A15 Nb3Al (space group Pm-3n), -0.5% uniaxial strain along [001]; PET-MAD-S 1.6 (machine-learned potential); energy relative to the unstrained structure 0.153 meV per atom; uniaxial tensile stress (negative in compression) -0.568 GPa